r2SCAN with spin–orbit coupling gives valence-band holes in CuHg₂GaTe₄ (space group No. 121) (remark: The undoped crystal's own electrons and holes change the coefficient by 10 μV/K or more up to 10¹⁹ per cm³ at 300 K, up to 10¹⁹ at 600 K and up to 10²⁰ at 900 K, and the second set's often at heavier doping and lower temperature too. Those values, of which some even have their sign reversed, hang on the gap, and on giving electrons and holes the same relaxation time. r2SCAN usually makes a gap too narrow) a 900 K Seebeck coefficient when doped to 1e+18 carriers per cubic centimeter of -57 μV/K, a 900 K Seebeck coefficient when doped to 1e+19 carriers per cubic centimeter of 25 μV/K, a 900 K Seebeck coefficient when doped to 1e+20 carriers per cubic centimeter of 196 μV/K and a 900 K Seebeck coefficient when doped to 1e+21 carriers per cubic centimeter of 88 μV/K. r2SCAN with spin–orbit coupling gives conduction electrons in alpha-quartz silicon dioxide a 900 K Seebeck coefficient when doped to 1e+18 carriers per cubic centimeter of -547 μV/K, a 900 K Seebeck coefficient when doped to 1e+19 carriers per cubic centimeter of -350 μV/K and a 900 K Seebeck coefficient when doped to 1e+20 carriers per cubic centimeter of -166 μV/K. r2SCAN with spin–orbit coupling predicts that holes in AgAlTe2 (space group I-42d) has a 900 K Seebeck coefficient when doped to 1e+18 carriers per cubic centimeter of 643 μV/K, a 900 K Seebeck coefficient when doped to 1e+19 carriers per cubic centimeter of 446 μV/K, a 900 K Seebeck coefficient when doped to 1e+20 carriers per cubic centimeter of 261 μV/K and a 900 K Seebeck coefficient when doped to 1e+21 carriers per cubic centimeter of 109 μV/K. r2SCAN with spin–orbit coupling gives conduction electrons in Sr₃MgPdO₆ (space group No. 167) (remark: The electrons are so heavy that they may hop rather than move in bands, which the calculation assumes) a 900 K Seebeck coefficient when doped to 1e+18 carriers per cubic centimeter of -884 μV/K, a 900 K Seebeck coefficient when doped to 1e+19 carriers per cubic centimeter of -686 μV/K, a 900 K Seebeck coefficient when doped to 1e+20 carriers per cubic centimeter of -487 μV/K and a 900 K Seebeck coefficient when doped to 1e+21 carriers per cubic centimeter of -286 μV/K. r2SCAN with spin–orbit coupling predicts that valence-band holes in BaAg₂MgV₂O₈ (space group No. 147) has a 900 K Seebeck coefficient when doped to 1e+18 carriers per cubic centimeter of 866 μV/K, a 900 K Seebeck coefficient when doped to 1e+19 carriers per cubic centimeter of 668 μV/K, a 900 K Seebeck coefficient when doped to 1e+20 carriers per cubic centimeter of 470 μV/K and a 900 K Seebeck coefficient when doped to 1e+21 carriers per cubic centimeter of 270 μV/K. HSE06 with spin–orbit coupling predicts that conduction electrons in MgPtO₃ (space group No. 161) has a 900 K Seebeck coefficient when doped to 1e+18 carriers per cubic centimeter of -817 μV/K, a 900 K Seebeck coefficient when doped to 1e+19 carriers per cubic centimeter of -618 μV/K, a 900 K Seebeck coefficient when doped to 1e+20 carriers per cubic centimeter of -420 μV/K and a 900 K Seebeck coefficient when doped to 1e+21 carriers per cubic centimeter of -225 μV/K. r2SCAN with spin–orbit coupling gives valence-band holes in rock-salt holmium phosphide (remark: The undoped crystal's own electrons and holes change the coefficient by 10 μV/K or more up to 10²⁰ per cm³ at 300 K, up to 10²¹ at 600 K and up to 10²¹ at 900 K, and the second set's often at heavier doping and lower temperature too. Those values, of which some even have their sign reversed, hang on the overlap, and on giving electrons and holes the same relaxation time. r2SCAN can close a real gap. In the DFT code and without spin-orbit coupling, HSE06 gives these bands no gap) a 900 K Seebeck coefficient when doped to 1e+18 carriers per cubic centimeter of -13 μV/K, a 900 K Seebeck coefficient when doped to 1e+19 carriers per cubic centimeter of -12 μV/K, a 900 K Seebeck coefficient when doped to 1e+20 carriers per cubic centimeter of -9 μV/K and a 900 K Seebeck coefficient when doped to 1e+21 carriers per cubic centimeter of 28 μV/K. HSE06 with spin–orbit coupling predicts that valence-band holes in CsAl(NH₂)₄ (space group No. 85) (remark: The holes are so heavy that they may hop rather than move in bands, which the calculation assumes) has a 900 K Seebeck coefficient when doped to 1e+18 carriers per cubic centimeter of 820 μV/K, a 900 K Seebeck coefficient when doped to 1e+19 carriers per cubic centimeter of 622 μV/K, a 900 K Seebeck coefficient when doped to 1e+20 carriers per cubic centimeter of 423 μV/K and a 900 K Seebeck coefficient when doped to 1e+21 carriers per cubic centimeter of 220 μV/K. r2SCAN with spin–orbit coupling predicts that electrons in NaBa2IO6 (space group Fm-3m) has a 900 K Seebeck coefficient when doped to 1e+18 carriers per cubic centimeter of -555 μV/K, a 900 K Seebeck coefficient when doped to 1e+19 carriers per cubic centimeter of -358 μV/K and a 900 K Seebeck coefficient when doped to 1e+20 carriers per cubic centimeter of -174 μV/K. HSE06 with spin–orbit coupling gives valence-band holes in Ni2In-type calcium fluoride a 900 K Seebeck coefficient when doped to 1e+18 carriers per cubic centimeter of 834 μV/K, a 900 K Seebeck coefficient when doped to 1e+19 carriers per cubic centimeter of 636 μV/K, a 900 K Seebeck coefficient when doped to 1e+20 carriers per cubic centimeter of 439 μV/K and a 900 K Seebeck coefficient when doped to 1e+21 carriers per cubic centimeter of 247 μV/K. HSE06 with spin–orbit coupling predicts that conduction electrons in double perovskite strontium aluminum tantalate (space group No. 225) has a 900 K Seebeck coefficient when doped to 1e+18 carriers per cubic centimeter of -721 μV/K, a 900 K Seebeck coefficient when doped to 1e+19 carriers per cubic centimeter of -523 μV/K, a 900 K Seebeck coefficient when doped to 1e+20 carriers per cubic centimeter of -329 μV/K and a 900 K Seebeck coefficient when doped to 1e+21 carriers per cubic centimeter of -159 μV/K. HSE06 with spin–orbit coupling predicts that conduction electrons in Zn₃SeS₂ (space group No. 9) has a 900 K Seebeck coefficient when doped to 1e+18 carriers per cubic centimeter of -418 μV/K, a 900 K Seebeck coefficient when doped to 1e+19 carriers per cubic centimeter of -227 μV/K and a 900 K Seebeck coefficient when doped to 1e+20 carriers per cubic centimeter of -80 μV/K. r2SCAN with spin–orbit coupling predicts that conduction electrons in bismite (bismuth(III) oxide) has a 900 K Seebeck coefficient when doped to 1e+18 carriers per cubic centimeter of -711 μV/K, a 900 K Seebeck coefficient when doped to 1e+19 carriers per cubic centimeter of -513 μV/K, a 900 K Seebeck coefficient when doped to 1e+20 carriers per cubic centimeter of -318 μV/K and a 900 K Seebeck coefficient when doped to 1e+21 carriers per cubic centimeter of -135 μV/K. r2SCAN with spin–orbit coupling gives conduction electrons in copper gallium selenide (space group No. 156) (remark: The undoped crystal's own electrons and holes change the coefficient by 10 μV/K or more up to 10²⁰ per cm³ at 300 K, up to 10²⁰ at 600 K and up to 10²¹ at 900 K, and the second set's often at heavier doping and lower temperature too. Those values hang on the overlap, and on giving electrons and holes the same relaxation time. r2SCAN can close a real gap. HSE06 gives these bands no gap) a 900 K Seebeck coefficient when doped to 1e+18 carriers per cubic centimeter of -29 μV/K, a 900 K Seebeck coefficient when doped to 1e+19 carriers per cubic centimeter of -30 μV/K, a 900 K Seebeck coefficient when doped to 1e+20 carriers per cubic centimeter of -40 μV/K and a 900 K Seebeck coefficient when doped to 1e+21 carriers per cubic centimeter of -90 μV/K.